Computed values

Within r²SCAN+rVV10, BiBaBS4 [P2_1/m] is found to have a volume of the conventional unit cell (14 atoms) of 315.4 Å³. Within MS1, GaHg2NaS4 [I-42m] is found to have a volume of the unit cell (Z = 2) of 396.2 Å³. Within PET-OMat-S (machine-learned potential), Ta6C5 [C2/m] is found to have a unit-cell volume of 266.8 Å³ and a number of formula units Z of 2. Within r²SCAN+rVV10, ThRu4Si6 [I-42m] is found to have a unit-cell volume (22 atoms) of 358.4 Å³. Within SOGGA, CaLaSi4 [I-4m2] is found to have a unit cell volume of 245.3 Å³, a number of atoms in the cell of 12 and a volume per atom of 20.45 Å³. Ga2CdZnCu2S6 [P1] was studied in PET-OMAD-S (machine-learned potential), where its volume of the conventional unit cell equals 232.6 Å³ and its number of formula units Z equals 1. Within SevenNet-0 (machine-learned potential), L21 InPd2Mn is found to have a cell volume V of 265.3 Å³ and a number of formula units Z of 4. Within GGA-PBEsol, MnCo2In3 [P4/mmm] is found to have a unit-cell volume (6 atoms) of 91.21 Å³. Within GGA-PBEsol, In4GaAsSb4 [R3m] is found to have a cell volume V (hexagonal axes) of 968.3 Å³, a number of formula units Z of 3 and a volume per atom of 32.28 Å³. Al2MoTi [Imm2] was studied in r²SCAN, where its conventional cell volume equals 124.0 Å³ and its number of formula units Z equals 2. Bi4Re2O13 [P21] was studied in r²SCAN, where its volume of the unit cell equals 630.8 Å³, its number of formula units Z equals 2 and its volume per atom equals 16.60 Å³. Within GGA-PBEsol, Ga2NAs [P3m1] is found to have a unit cell volume of 66.49 Å³, a number of formula units Z of 1 and a volume per atom of 16.62 Å³.